Computed values

Calculations on AgCsO (I4/mmm, No. 139) with G₀W₀@r2SCAN (with r2SCAN's spin-orbit coupling added) yield a theoretical spin-orbit-corrected G0W0 minimum direct gap of 3.00 eV and a smallest vertical gap minus band gap by single-shot GW including spin-orbit effects of 0.00 eV.

Calculations on TiPbGeO₅ (P1, No. 1) with G₀W₀@r2SCAN (with r2SCAN's spin-orbit coupling added) yield a theoretical spin-orbit-corrected G0W0 minimum direct gap of 4.20 eV and a smallest vertical gap minus band gap by single-shot GW including spin-orbit effects of 0.06 eV.

With G₀W₀@r2SCAN (with r2SCAN's spin-orbit coupling added), we obtain for ScWO3F3 (R3) a theoretical spin-orbit-corrected G0W0 minimum direct gap of 6.51 eV and a smallest vertical gap minus band gap by single-shot GW including spin-orbit effects of 0.03 eV.

Calculations on ZnI₂O₆ (P2₁, No. 4) with G₀W₀@r2SCAN (with r2SCAN's spin-orbit coupling added) yield a theoretical spin-orbit-corrected G0W0 minimum direct gap of 5.44 eV and a smallest vertical gap minus band gap by single-shot GW including spin-orbit effects of 0.04 eV.

With G₀W₀@r2SCAN (with r2SCAN's spin-orbit coupling added), we obtain for Tl2BrCl (Pmn21) a theoretical spin-orbit-corrected G0W0 minimum direct gap of 3.68 eV and a smallest vertical gap minus band gap by single-shot GW including spin-orbit effects of 0.00 eV.

Calculations on AuRbCl₄ (C2/c, No. 15) with G₀W₀@r2SCAN (with r2SCAN's spin-orbit coupling added) yield a theoretical spin-orbit-corrected G0W0 minimum direct gap of 4.41 eV and a smallest vertical gap minus band gap by single-shot GW including spin-orbit effects of 0.03 eV.

Calculations on BiSrO₂I (Cmcm, No. 63) with G₀W₀@r2SCAN (with r2SCAN's spin-orbit coupling added) yield a theoretical spin-orbit-corrected G0W0 minimum direct gap of 4.60 eV and a smallest vertical gap minus band gap by single-shot GW including spin-orbit effects of 0.21 eV.

Calculations on BaHAt (P4/nmm, No. 129) with G₀W₀@r2SCAN (with r2SCAN's spin-orbit coupling added) yield a theoretical spin-orbit-corrected G0W0 minimum direct gap of 3.83 eV and a smallest vertical gap minus band gap by single-shot GW including spin-orbit effects of 0.00 eV.

Calculations on In₂Ca₃As₄ (Pnnm, No. 58) with G₀W₀@r2SCAN (with r2SCAN's spin-orbit coupling added) yield a theoretical spin-orbit-corrected G0W0 minimum direct gap of 1.04 eV and a smallest vertical gap minus band gap by single-shot GW including spin-orbit effects of 0.00 eV.

Calculations on LuOCl (R-3m) with G₀W₀@r2SCAN (with r2SCAN's spin-orbit coupling added) yield a theoretical spin-orbit-corrected G0W0 minimum direct gap of 7.15 eV and a smallest vertical gap minus band gap by single-shot GW including spin-orbit effects of 0.20 eV.

With G₀W₀@r2SCAN (with r2SCAN's spin-orbit coupling added), we obtain for Hg3TiS2F6 (P-3m1) a theoretical spin-orbit-corrected G0W0 minimum direct gap of 5.07 eV and a smallest vertical gap minus band gap by single-shot GW including spin-orbit effects of 0.32 eV.

With G₀W₀@r2SCAN (with r2SCAN's spin-orbit coupling added), we obtain for LiSbP2Se6 (P21) a theoretical spin-orbit-corrected G0W0 minimum direct gap of 2.51 eV and a smallest vertical gap minus band gap by single-shot GW including spin-orbit effects of 0.13 eV.

Calculations on CaPbF6 (Fm-3m) with G₀W₀@r2SCAN (with r2SCAN's spin-orbit coupling added) yield a theoretical spin-orbit-corrected G0W0 minimum direct gap of 8.47 eV and a smallest vertical gap minus band gap by single-shot GW including spin-orbit effects of 0.00 eV.

Calculations on MgPH (C2) with G₀W₀@r2SCAN yield a theoretical spin-orbit-corrected G0W0 minimum direct gap of 3.90 eV and a smallest vertical gap minus band gap by single-shot GW including spin-orbit effects of 0.44 eV.

Calculations on Zn₂GaO₅B (Pbam, No. 55) with G₀W₀@r2SCAN (with r2SCAN's spin-orbit coupling added) yield a theoretical spin-orbit-corrected G0W0 minimum direct gap of 5.20 eV and a smallest vertical gap minus band gap by single-shot GW including spin-orbit effects of 0.08 eV.

With G₀W₀@r2SCAN (with r2SCAN's spin-orbit coupling added), we obtain for Bi₂YLi₃Se₂S₄ (P3̄m1, No. 164) a theoretical spin-orbit-corrected G0W0 minimum direct gap of 1.51 eV and a smallest vertical gap minus band gap by single-shot GW including spin-orbit effects of 0.04 eV.

Calculations on TaMg₂LuN₄ (P2/c, No. 13) with G₀W₀@r2SCAN (with r2SCAN's spin-orbit coupling added) yield a theoretical spin-orbit-corrected G0W0 minimum direct gap of 1.79 eV and a smallest vertical gap minus band gap by single-shot GW including spin-orbit effects of 0.00 eV.

Calculations on K₂GeTe₃ (P1̄, No. 2) with G₀W₀@r2SCAN (with r2SCAN's spin-orbit coupling added) yield a theoretical spin-orbit-corrected G0W0 minimum direct gap of 2.10 eV and a smallest vertical gap minus band gap by single-shot GW including spin-orbit effects of 0.27 eV.

Calculations on orthorhombic SiSe2 (Ibam) with G₀W₀@r2SCAN (with r2SCAN's spin-orbit coupling added) yield a theoretical spin-orbit-corrected G0W0 minimum direct gap of 3.73 eV and a smallest vertical gap minus band gap by single-shot GW including spin-orbit effects of 0.23 eV.

Calculations on SnK₂H₆ (Fm3̄m, No. 225) with G₀W₀@r2SCAN (with r2SCAN's spin-orbit coupling added) yield a theoretical spin-orbit-corrected G0W0 minimum direct gap of 3.94 eV and a smallest vertical gap minus band gap by single-shot GW including spin-orbit effects of 0.44 eV.

Calculations on Nb₂LiNaO₆ (R3, No. 146) with G₀W₀@r2SCAN (with r2SCAN's spin-orbit coupling added) yield a theoretical spin-orbit-corrected G0W0 minimum direct gap of 5.12 eV and a smallest vertical gap minus band gap by single-shot GW including spin-orbit effects of 0.05 eV.

Calculations on Hg3P2Cl2 (C2/m) with G₀W₀@r2SCAN (with r2SCAN's spin-orbit coupling added) yield a theoretical spin-orbit-corrected G0W0 minimum direct gap of 2.63 eV and a smallest vertical gap minus band gap by single-shot GW including spin-orbit effects of 0.79 eV.

Calculations on LiBiS2 (Fd-3m) with G₀W₀@r2SCAN (with r2SCAN's spin-orbit coupling added) yield a theoretical spin-orbit-corrected G0W0 minimum direct gap of 2.23 eV and a smallest vertical gap minus band gap by single-shot GW including spin-orbit effects of 0.33 eV.

With G₀W₀@r2SCAN (with r2SCAN's spin-orbit coupling added), we obtain for Cs2GeTeSe2 (C2/m) a theoretical spin-orbit-corrected G0W0 minimum direct gap of 3.01 eV and a smallest vertical gap minus band gap by single-shot GW including spin-orbit effects of 0.07 eV.